Computed values

With DFT-r2SCAN, we obtain for ordered Na0.5Li0.5SnSb (P-3m1, No. 164) a unit-cell volume of 180.7 Å³ and a number of atoms in the cell of 6.

Calculations on Cs2In3Br9 (P321, No. 150) with r2SCAN+rVV10 yield a unit-cell volume (14 atoms) of 465.4 Å³.